{"formula": "RbU2O6", "sg": "P4mm", "xc": "DFT-r2SCAN", "unit cell volume (9 atoms) [Å³]": 153.5}
{"formula": "HfTi3Zr8N4", "sg": "C2/m", "xc": "SevenNet-l3i5 (machine-learned potential)", "volume of the conventional unit cell [Å³]": 550.5, "number of formula units Z": 2, "volume per atom [Å³]": 17.20}
{"formula": "ScGa2Al3", "sg": "P-4m2", "xc": "DFT-HSE06", "conventional cell volume [Å³]": 109.2, "number of formula units Z": 1}
{"formula": "AlSb", "sg": "F-43m", "xc": "PET-OMAD-S (machine-learned potential)", "cell volume [Å³]": 233.2, "number of formula units Z": 4, "volume per atom [Å³]": 29.15}